DFT results

r2SCAN+U run on LaMn3Ga4O12 (lanthanum manganese gallium oxide) (#204) finished: average spin moment per Mn atom including induced moments = 4 Bohr magnetons
r2SCAN+U run on honeycomb layered Na3Co2SbO6 finished: average spin moment per Co atom including induced moments = 3 Bohr magnetons
r²SCAN run on perovskite CaRuO3 finished: average spin moment per Ru atom including induced moments = 1.99 Bohr magnetons
r2SCAN+U+rVV10 run on Co5CrO12 (cobalt chromium oxide) (#2) finished: average spin moment per Cr atom including induced moments = 2 Bohr magnetons
r2SCAN+U run on LaMnO4 (lanthanum manganese oxide) (#141) finished: average spin moment per Mn atom including induced moments = 2 Bohr magnetons
r²SCAN run on cubic CrN (remark: With all its spins parallel, the crystal lies 249 meV per spin above this order in r2SCAN, which is far more than in the model. So its spins don't follow the model, and none of these values can be relied on) finished: average spin moment per Cr atom including induced moments = 2.67 Bohr magnetons
r2SCAN+U run on Fe2(HPO3)3 (#176) finished: average spin moment per Fe atom including induced moments = 5 Bohr magnetons
r²SCAN run on KGd(SO4)2 (#2) finished: average spin moment per Gd atom including induced moments = 7 Bohr magnetons